Simulation summary

Q: What does r²SCAN give for tetragonal Zr₄CuGe (#97)?
A: The shortest Cu–Ge bond length is 2.72 Å and the shortest Zr–Cu bond length is 2.83 Å.

Q: What does r²SCAN give for orthorhombic ScZr (#62)?
A: The minimum Sc–Sc interatomic distance is 3.18 Å and the shortest Sc–Zr bond length is 3.18 Å.

Task: estimate the r²SCAN result for tetragonal BaSm₂FeS₅ (#140).
Answer: shortest Fe–S bond length 2.26 Å, shortest Sm–S bond length 2.76 Å and shortest Ba–S bond length 3.36 Å

Task: estimate the r²SCAN result for cubic Cs₂LiInF₆ (#225).
Answer: shortest In–F bond length 2.10 Å, shortest Li–F bond length 2.24 Å and shortest Cs–F bond length 3.07 Å

Q: What does r²SCAN give for tetragonal Ti₅Ir₄In (#123)?
A: The shortest Ti–Ir bond length is 2.64 Å and the minimum In–In interatomic distance is 2.93 Å.

Q: What does r2SCAN+rVV10 give for triclinic C₁₁H₁₀BrN₃O (#2)?
A: The shortest C–H bond length is 1.08 Å, the shortest C–O bond length is 1.23 Å, the minimum N–N interatomic distance is 1.29 Å, the shortest C–N bond length is 1.35 Å, the minimum C–C interatomic distance is 1.39 Å and the shortest C–Br bond length is 1.90 Å.

Task: estimate the r²SCAN result for orthorhombic LaCuAl (#62).
Answer: shortest Cu–Al bond length 2.51 Å and shortest La–Cu bond length 3.00 Å

Q: What does r2SCAN+rVV10 give for MnP2S6 (C2)?
A: The shortest P–S bond length is 2.03 Å and the shortest Mn–S bond length is 2.38 Å.

Task: estimate the r²SCAN result for monoclinic ZrAgZn₁₁ (#12).
Answer: minimum Zn–Zn interatomic distance 2.51 Å, shortest Ag–Zn bond length 2.58 Å and shortest Zr–Zn bond length 3.05 Å

Task: estimate the r2SCAN+U+rVV10 result for monoclinic Tl₂MgMnBr₆ (#14).
Answer: shortest Mg–Br bond length 2.66 Å, shortest Mn–Br bond length 2.68 Å and shortest Tl–Br bond length 3.30 Å

Task: estimate the r²SCAN result for monoclinic Li₄ZnH₆ (#9).
Answer: shortest Zn–H bond length 1.61 Å and shortest Li–H bond length 1.87 Å

Task: estimate the r²SCAN result for tetragonal La₂ScPd₄Sn₃ (#115).
Answer: shortest Pd–Sn bond length 2.60 Å, shortest Sc–Pd bond length 2.71 Å and shortest La–Pd bond length 3.42 Å

Q: What does r²SCAN give for hexagonal YPdAs (#189)?
A: The shortest Pd–As bond length is 2.63 Å and the shortest Y–As bond length is 2.85 Å.

Q: What does r2SCAN+U+rVV10 give for monoclinic MnGaCl₅ (#15)?
A: The shortest Ga–Cl bond length is 2.18 Å and the shortest Mn–Cl bond length is 2.43 Å.

Q: What does r²SCAN give for cubic V (#227)?
A: The minimum V–V interatomic distance is 2.44 Å.

Task: estimate the r²SCAN result for monoclinic ScMg₃Pd₆ (#11).
Answer: shortest Mg–Pd bond length 2.65 Å and shortest Sc–Pd bond length 2.69 Å